Simulation summary

BeNH2Br (space group C2221, #20) was studied in r2SCAN+rVV10, where its volume of the unit cell equals 252.8 Å³, its number of formula units Z equals 4 and its volume per atom equals 12.64 Å³.
Within PET-OMAD-S (machine-learned potential), Sn2PbSiO8 (space group Cmm2) is found to have a volume of the conventional unit cell of 274.8 Å³ and a number of atoms in the cell of 24.
Within DFT (r2SCAN), GaPO4 (space group F-43m, #216) is found to have a unit cell volume of 447.8 Å³, a number of atoms in the cell of 24 and a volume per atom of 18.66 Å³.
TiV3Mo4 (space group P4/mmm) was studied in DFT (r2SCAN), where its unit cell volume (Z = 1) equals 116.8 Å³.
Within bond-order (force field), Cd2SeTe (space group P3m1) is found to have a volume of the conventional unit cell of 122.7 Å³ and a number of formula units Z of 1.
WMnAl2O8 (space group Cmmm, #65) was studied in PET-OMat-S (machine-learned potential), where its volume of the unit cell equals 240.8 Å³, its number of atoms in the cell equals 24 and its volume per atom equals 10.03 Å³.
Within DFT (r2SCAN), Mn3Li2Te2O12 (space group R-3, #148) is found to have a unit cell volume (hexagonal axes) of 605.9 Å³ and a number of atoms in the cell of 57.
TaSbSe5 (space group I4mm, #107) was studied in MACE-MPA-0 (machine-learned potential), where its conventional cell volume equals 662.8 Å³ and its number of atoms in the cell equals 14.
Within DFT (PBEsol), WCs2Br4I2 (space group I4/mmm, #139) is found to have a unit-cell volume of 630.4 Å³ and a number of atoms in the cell of 18.
Ni2SeS (space group P-6m2, #187) was studied in DFT (PBE), where its volume of the conventional unit cell equals 57.83 Å³, its number of formula units Z equals 1 and its volume per atom equals 14.46 Å³.
CsBiCl6 (space group R-3m) was studied in DFT (PBEsol), where its unit-cell volume (hexagonal axes) equals 813.8 Å³ and its number of formula units Z equals 3.
Within DFT (PBE), Ni2Pd2GeSi3 (space group Pm, #6) is found to have a conventional cell volume of 112.5 Å³ and a number of atoms in the cell of 8.
Li2KCs2I5 (space group Pnma, #62) was studied in DFT (r2SCAN), where its cell volume equals 1706 Å³ and its number of atoms in the cell equals 40.
Within GAM, In2AlCo4Ge (space group Pmmm, #47) is found to have a cell volume of 109.2 Å³, a number of formula units Z of 1 and a volume per atom of 13.66 Å³.
CuCs2Cl4 (space group I4/mmm, #139) was studied in DFT (PBEsol), where its unit cell volume (14 atoms) equals 404.0 Å³.
Within DFT (r2SCAN), Hf2Ta5Co6 (space group R-3m) is found to have a unit cell volume (hexagonal axes) of 572.5 Å³ and a number of formula units Z of 3.